{"compound": "rhombohedral Cu₃O₆W", "space_group": "#148", "method": "r2SCAN+U", "unit cell volume (hexagonal axes) [Å³]": 630.6, "number of atoms in the cell": 60}
{"compound": "tetragonal MoVW₂", "space_group": "#123", "method": "r²SCAN", "volume of the conventional unit cell [Å³]": 60.48, "number of atoms in the cell": 4}
{"compound": "tetragonal AlBa₂O₆Ta", "space_group": "#123", "method": "SevenNet-l3i5 (machine-learned potential)", "conventional cell volume (10 atoms) [Å³]": 133.0, "volume per atom [Å³]": 13.30}
{"compound": "tetragonal F₅NaORb₂Zr", "space_group": "#107", "method": "optPBE-vdW", "cell volume (Z = 2) [Å³]": 341.2, "volume per atom [Å³]": 17.06}